DFT results

With DFT (r2SCAN), we obtain for NbNi₄ (I4/m, No. 87) a cell volume V (Z = 2) of 117.5 Å³. With DFT (r2SCAN), we obtain for TiCoNiZn (F4̄3m, No. 216) a unit-cell volume of 193.1 Å³, a number of formula units Z of 4 and a volume per atom of 12.07 Å³. Calculations on AlB₂ (P6/mmm, No. 191) with DFT-LDA yield a conventional cell volume of 24.85 Å³ and a number of atoms in the cell of 3. Calculations on Y₅Ti₃N₈ (R3̄m, No. 166) with hybrid DFT (HSE06) yield a cell volume V (hexagonal axes, 48 atoms) of 588.6 Å³.